Q: What does r2SCAN+rVV10 give for monoclinic Y<sub>4</sub>GeTe<sub>2</sub>S (space group P2/m)?
A: The elastic constant (C44) is 62.4 GPa, the elastic constant (C55) is 61.8 GPa, the elastic constant (C66) is 48.8 GPa, the elastic constant (C15) is -21.9 GPa, the elastic constant (C25) is 21.6 GPa and the elastic constant (C35) is 0.3 GPa.

Task: estimate the DFT (r2SCAN) result for Ni3AlSi (space group C2/m).
Answer: elastic constant (C11) 335 GPa, elastic constant (C12) 128 GPa, elastic constant (C13) 132 GPa, elastic constant (C22) 338 GPa, elastic constant (C23) 154 GPa and elastic constant (C33) 308 GPa

Q: What does DFT (r2SCAN) give for tetragonal Au(BF<sub>4</sub>)F (space group P4/n)?
A: The elastic constant (C11) is -1.3 GPa, the elastic constant (C12) is 74.7 GPa, the elastic constant (C13) is 4.9 GPa, the elastic constant (C33) is 192 GPa, the elastic constant (C44) is 3.8 GPa and the elastic constant (C66) is -0.6 GPa.

Q: What does DFT (r2SCAN) give for tetragonal Ti<sub>5</sub>AlSb<sub>2</sub> (space group I4/mcm)?
A: The elastic constant (C11) is 240 GPa, the elastic constant (C12) is 94.6 GPa, the elastic constant (C13) is 61.5 GPa, the elastic constant (C33) is 217 GPa, the elastic constant (C44) is 59.5 GPa and the elastic constant (C66) is 87.0 GPa.

Q: What does DFT (r2SCAN) give for Zn2Ge2As3P (space group C2)?
A: The elastic constant (C46) is 0.4 GPa.

Task: estimate the r2SCAN+U result for rhombohedral trimanganese tellurate (Mn<sub>3</sub>TeO<sub>6</sub>) (space group R-3).
Answer: elastic constant (C11) 207 GPa, elastic constant (C12) 94.2 GPa, elastic constant (C13) 97.2 GPa, elastic constant (C33) 178 GPa, elastic constant (C44) 54.5 GPa and elastic constant (C14) -3.6 GPa

Q: What does r2SCAN+rVV10 give for monoclinic GaAl<sub>2</sub>SnSe<sub>6</sub> (space group C2/c)?
A: The elastic constant (C46) is -1.1 GPa.

Q: What does r2SCAN+rVV10 give for NaInI4 (space group P21/c)?
A: The elastic constant (C44) is 5.3 GPa, the elastic constant (C55) is 5.7 GPa, the elastic constant (C66) is 4.9 GPa, the elastic constant (C15) is 1.4 GPa, the elastic constant (C25) is -0.3 GPa and the elastic constant (C35) is 0.2 GPa.